DFT results

With r2SCAN+rVV10, we obtain for Pb2Si4C3Ge3 in P3m1 a unit cell volume (12 atoms) of 213.1 Å³ and a volume per atom of 17.76 Å³.
With r2SCAN+rVV10, we obtain for rhombohedral BaNi3 in #166 a unit cell volume (hexagonal axes, 12 atoms) of 226.7 Å³.
With r2SCAN+rVV10, we obtain for Na3RaAs2 in Immm a unit cell volume of 671.0 Å³ and a number of atoms in the cell of 24.
With r²SCAN, we obtain for orthorhombic ZnGa2SiN4 in #33 a unit cell volume (Z = 4) of 345.3 Å³.
Calculations on tetragonal HfTiAg2 in #99 with PBEsol yield a unit cell volume of 70.52 Å³ and a number of formula units Z of 1.
With PET-OMat-S (machine-learned potential), we obtain for cubic Ti6CSb2 in #225 a unit cell volume of 587.8 Å³, a number of atoms in the cell of 36 and a volume per atom of 16.33 Å³.
Calculations on rhombohedral LiIrS2 in #166 with SOGGA yield a unit cell volume (hexagonal axes) of 186.0 Å³, a number of formula units Z of 3 and a volume per atom of 15.50 Å³.
Calculations on Hf2TaN2 in R3m with PET-MAD-S 1.6 (machine-learned potential) yield a unit cell volume (hexagonal axes) of 198.8 Å³, a number of formula units Z of 3 and a volume per atom of 13.25 Å³.
Calculations on orthorhombic YbWO4 in #65 with PBEsol (remark: doubtful) yield a unit cell volume of 152.3 Å³, a number of atoms in the cell of 12 and a volume per atom of 12.69 Å³.
Calculations on cubic YAs in #216 with HSE06 yield a unit cell volume (Z = 4) of 268.7 Å³.
With PBE, we obtain for rhombohedral ordered Sn0.2Ge0.6Si0.2 in #160 a unit cell volume (hexagonal axes) of 772.2 Å³, a number of atoms in the cell of 30 and a volume per atom of 25.74 Å³.
With r²SCAN, we obtain for wurtzite InSb a unit cell volume of 140.9 Å³ and a number of atoms in the cell of 4.
With PBEsol, we obtain for monoclinic In3AlP2Sb2 in #6 a unit cell volume of 224.5 Å³ and a number of formula units Z of 1.
Calculations on tetragonal LaRu4B4 in #137 with r²SCAN yield a unit cell volume of 216.2 Å³ and a number of atoms in the cell of 18.
Calculations on tetragonal HfCo4Al8 in #139 with PBE yield a unit cell volume of 359.9 Å³ and a number of formula units Z of 2.
Calculations on tetragonal Au2CdSiTe4 in #121 with HSE12s yield a unit cell volume of 493.5 Å³ and a number of formula units Z of 2.
With PBEsol, we obtain for hexagonal WO3 in #191 a unit cell volume (Z = 3) of 180.8 Å³ and a volume per atom of 15.06 Å³.
Calculations on orthorhombic GaB5N4P2 in #38 with LDA yield a unit cell volume (Z = 2) of 283.7 Å³.
With LDA, we obtain for cubic TlCl in #225 a unit cell volume (8 atoms) of 241.3 Å³ and a volume per atom of 30.16 Å³.
Calculations on orthorhombic HfWO5 in #31 with WC yield a unit cell volume of 198.5 Å³ and a number of atoms in the cell of 14.
With PBE, we obtain for PbGeO4 in Cmmm a unit cell volume of 148.6 Å³ and a number of atoms in the cell of 12.
Calculations on tetragonal CsSn2Br5 in #140 with HSEsol yield a unit cell volume of 1082 Å³, a number of atoms in the cell of 32 and a volume per atom of 33.81 Å³.
With MS2, we obtain for HoNiSb in F-43m a unit cell volume of 242.9 Å³ and a number of atoms in the cell of 12.
With r²SCAN, we obtain for hexagonal Nb2W3C2N3 in #187 a unit cell volume of 106.5 Å³, a number of formula units Z of 1 and a volume per atom of 10.65 Å³.
Calculations on Na2CaSe2 in P-3m1 with r2SCAN+rVV10 yield a unit cell volume (5 atoms) of 126.3 Å³ and a volume per atom of 25.27 Å³.
Calculations on triclinic Ba2PbCaSe3S in #1 with r²SCAN yield a unit cell volume (16 atoms) of 501.1 Å³.
With r²SCAN, we obtain for rhombohedral Tb3BiO6 in #146 a unit cell volume (hexagonal axes, Z = 3) of 456.0 Å³.
With MS-B86bl, we obtain for tetragonal HfSb2 in #140 a unit cell volume (Z = 4) of 280.4 Å³.
With r²SCAN, we obtain for monoclinic ordered Si0.5Ge0.5 in #4 a unit cell volume of 234.3 Å³ and a number of atoms in the cell of 12.
With MACE-MPA-0 (machine-learned potential), we obtain for hexagonal Sc2TiB6 in #191 a unit cell volume (Z = 1) of 86.00 Å³.
With PBEsol, we obtain for monoclinic Ta3IrSi4 in #6 a unit cell volume (Z = 1) of 119.3 Å³.
With r2SCAN+D3(BJ), we obtain for monoclinic In3Se2S in #8 a unit cell volume (24 atoms) of 684.0 Å³ and a volume per atom of 28.50 Å³.